First-principles data

According to r2SCAN+rVV10 shifted to the HSE06 gap, AuYTe<sub>2</sub> (P-42<sub>1</sub>m) has a calculated onset above band gap of 0.04 eV, an onset of direct absorption at 10 per μm of 2.17 eV, a direct absorption at 589 nm of 8.5 per μm and an efficiency of an ideal solar cell 0.5 μm thick by direct absorption of 24.3 %.
At the r2SCAN+rVV10 shifted to the HSE06 gap level, CaTl<sub>2</sub>Br<sub>8</sub> (C2/m) shows a calculated onset above band gap of 0.07 eV, an onset of direct absorption at 10 per μm of 3.13 eV, a direct absorption at 589 nm of 0.00 per μm and an efficiency of an ideal solar cell 0.5 μm thick by direct absorption of 14.2 %.
At the r2SCAN shifted to the HSE06 gap level, MnNaAs (P4/nmm) shows a calculated onset above band gap of 0.22 eV, an onset of direct absorption at 10 per μm of 2.29 eV, a direct absorption at 589 nm of 7.6 per μm and an efficiency of an ideal solar cell 0.5 μm thick by direct absorption of 22.1 %.
According to r2SCAN shifted to the HSE06 gap, Al<sub>5</sub>AgSe<sub>8</sub> (C2) has a calculated onset above band gap of 0.58 eV, an onset of direct absorption at 10 per μm of 3.82 eV, a direct absorption at 589 nm of 0.00 per μm and an efficiency of an ideal solar cell 0.5 μm thick by direct absorption of 8.6 %.
According to r2SCAN+rVV10 shifted to the HSE06 gap, Cd<sub>4</sub>SeS<sub>3</sub> (R3m) has a calculated onset above band gap of 0.07 eV, an onset of direct absorption at 10 per μm of 3.23 eV, a direct absorption at 589 nm of 3.1 per μm and an efficiency of an ideal solar cell 0.5 μm thick by direct absorption of 25.5 %.
According to r2SCAN shifted to the HSE06 gap + spin-orbit coupling, BiLaCaTe (R3m) has a calculated onset above band gap of 0.81 eV, an onset of direct absorption at 10 per μm of 1.52 eV, a direct absorption at 589 nm of 27 per μm and an efficiency of an ideal solar cell 0.5 μm thick by direct absorption of 1.0 %.
According to r2SCAN shifted to the HSE06 gap, NbKS<sub>6</sub> (Cc) has a calculated onset above band gap of 0.07 eV, an onset of direct absorption at 10 per μm of 2.88 eV, a direct absorption at 589 nm of 0.00 per μm and an efficiency of an ideal solar cell 0.5 μm thick by direct absorption of 8.8 %.
At the r2SCAN shifted to the HSE06 gap level, RhSbTe (Pca21) shows a calculated onset above band gap of 0.33 eV, an onset of direct absorption at 10 per μm of 1.44 eV, a direct absorption at 589 nm of 43 per μm and an efficiency of an ideal solar cell 0.5 μm thick by direct absorption of 17.0 %.
According to r2SCAN+rVV10 shifted to the HSE06 gap, CsCeTeCl2 (Cmcm) has a calculated onset above band gap of 1.15 eV, an onset of direct absorption at 10 per μm of 3.70 eV, a direct absorption at 589 nm of 0.053 per μm and an efficiency of an ideal solar cell 0.5 μm thick by direct absorption of 3.7 %.
According to r2SCAN+rVV10 shifted to the HSE06 gap, HoGdCs<sub>2</sub>Se<sub>4</sub> (P-3m1) (remark: 4f levels left out) has a calculated onset above band gap of 0.58 eV, an onset of direct absorption at 10 per μm of 3.41 eV, a direct absorption at 589 nm of 0.00 per μm and an efficiency of an ideal solar cell 0.5 μm thick by direct absorption of 3.7 %.
According to r2SCAN+rVV10 shifted to the HSE06 gap, Fe<sub>5</sub>K<sub>7</sub>S<sub>10</sub> (C2/c) has a calculated onset above band gap of 0.01 eV, an onset of direct absorption at 10 per μm of 2.97 eV, a direct absorption at 589 nm of 0.00 per μm and an efficiency of an ideal solar cell 0.5 μm thick by direct absorption of 12.3 %.
According to r2SCAN+U+rVV10 shifted to the HSE06 gap, Cs2MoI2Cl4 (I4/mmm) has a calculated onset above band gap of 1.90 eV, an onset of direct absorption at 10 per μm of 3.27 eV, a direct absorption at 589 nm of 0.14 per μm and an efficiency of an ideal solar cell 0.5 μm thick by direct absorption of 5.8 %.
At the r2SCAN+rVV10 shifted to the HSE06 gap level, HgBa<sub>2</sub>S<sub>5</sub> (Pnma) shows a calculated onset above band gap of 0.15 eV, an onset of direct absorption at 10 per μm of 4.09 eV, a direct absorption at 589 nm of 0.00 per μm and an efficiency of an ideal solar cell 0.5 μm thick by direct absorption of 6.2 %.
At the r2SCAN+U shifted to the HSE06 gap level, CrV2O6 (C2) shows a calculated onset above band gap of 0.11 eV, an onset of direct absorption at 10 per μm of 2.91 eV, a direct absorption at 589 nm of 0.00 per μm and an efficiency of an ideal solar cell 0.5 μm thick by direct absorption of 7.6 %.
At the r2SCAN shifted to the HSE06 gap level, AgZn(SO4)2 (C2/m) shows a calculated onset above band gap of 0.28 eV, an onset of direct absorption at 10 per μm of 1.86 eV, a direct absorption at 589 nm of 27 per μm and an efficiency of an ideal solar cell 0.5 μm thick by direct absorption of 22.9 %.
According to r2SCAN shifted to the HSE06 gap, Sc<sub>3</sub>BiLi<sub>4</sub>S<sub>8</sub> (R-3m) has a calculated onset above band gap of 0.68 eV, an onset of direct absorption at 10 per μm of 3.38 eV, a direct absorption at 589 nm of 0.00 per μm and an efficiency of an ideal solar cell 0.5 μm thick by direct absorption of 3.4 %.
According to r2SCAN shifted to the HSE06 gap, Ru<sub>2</sub>YbO<sub>6</sub> (P-31m) has a calculated onset above band gap of 0.00 eV, an onset of direct absorption at 10 per μm of 1.03 eV, a direct absorption at 589 nm of 28 per μm and an efficiency of an ideal solar cell 0.5 μm thick by direct absorption of 31.6 %.
At the r2SCAN shifted to the HSE06 gap level, K3Y2TiS6 (C2/m) shows a calculated onset above band gap of 0.16 eV, an onset of direct absorption at 10 per μm of 4.14 eV, a direct absorption at 589 nm of 0.00 per μm and an efficiency of an ideal solar cell 0.5 μm thick by direct absorption of 7.3 %.
According to r2SCAN+U shifted to the HSE06 gap, CrMnSbF<sub>6</sub> (C2/c) has a calculated onset above band gap of 0.03 eV, an onset of direct absorption at 10 per μm of 3.86 eV, a direct absorption at 589 nm of 0.00 per μm and an efficiency of an ideal solar cell 0.5 μm thick by direct absorption of 11.1 %.
According to r2SCAN+rVV10 shifted to the HSE06 gap, Cs2KCu3P2 (R-3m) has a calculated onset above band gap of 0.06 eV, an onset of direct absorption at 10 per μm of 2.53 eV, a direct absorption at 589 nm of 0.00 per μm and an efficiency of an ideal solar cell 0.5 μm thick by direct absorption of 16.8 %.